1. trigonal AlLiRbCsH6 (P3m1, no. 156): PET-MAD-S 1.6 (machine-learned potential) cell volume (10 atoms) 155.2 Å³
2. Be4WO7 (F-43m): r²SCAN conventional cell volume 437.3 Å³, number of formula units Z 4
3. InNbO4 (P2/c): DFT-LDA cell volume V (Z = 2) 140.8 Å³
4. monoclinic Ga4Pd2Cu2Y3 (Cm, no. 8): r²SCAN volume of the unit cell (Z = 2) 405.2 Å³